{"compound": "La₂Pd₂SbP", "space_group": "#187", "method": "r²SCAN", "permittivity at 633 nm (ε1)": 5.5, "permittivity at 633 nm (ε2)": 18}
{"compound": "LuPd₂Si", "space_group": "#62", "method": "r²SCAN", "permittivity at 633 nm (ε1)": 4.0, "permittivity at 633 nm (ε2)": 21}
{"compound": "Ti₆BP₂", "space_group": "#189", "method": "r²SCAN", "permittivity at 633 nm (ε1)": -3.7, "permittivity at 633 nm (ε2)": 25}
{"compound": "Mg₆PtZn₅", "space_group": "#10", "method": "r²SCAN", "permittivity at 633 nm (ε1)": -30, "permittivity at 633 nm (ε2)": 16}
{"compound": "ScPdPtGa", "space_group": "#216", "method": "r²SCAN", "permittivity at 633 nm (ε1)": -6.9, "permittivity at 633 nm (ε2)": 9.1}
{"compound": "BaMg3Pt2", "space_group": "C2/m", "method": "r²SCAN", "permittivity at 633 nm (ε1)": -9.8, "permittivity at 633 nm (ε2)": 14}
{"compound": "Sr₂Zn₃Ga", "space_group": "#69", "method": "r²SCAN", "permittivity at 633 nm (ε1)": -13, "permittivity at 633 nm (ε2)": 7.3}
{"compound": "DyPd2Ge", "space_group": "Pnma", "method": "r²SCAN", "permittivity at 633 nm (ε1)": 3.2, "permittivity at 633 nm (ε2)": 24}
{"compound": "Ca₂PtAu₃Ga₄", "space_group": "#115", "method": "r²SCAN", "permittivity at 633 nm (ε1)": -14, "permittivity at 633 nm (ε2)": 15}
{"compound": "Cu15Al4Sn", "space_group": "P4/mmm", "method": "r²SCAN", "permittivity at 633 nm (ε1)": -10, "permittivity at 633 nm (ε2)": 7.6}
{"compound": "Pt₂HfGa", "space_group": "#194", "method": "r²SCAN", "permittivity at 633 nm (ε1)": 5.9, "permittivity at 633 nm (ε2)": 11}
{"compound": "MgAg₄Ga₃", "space_group": "#12", "method": "r²SCAN", "permittivity at 633 nm (ε1)": -23, "permittivity at 633 nm (ε2)": 13}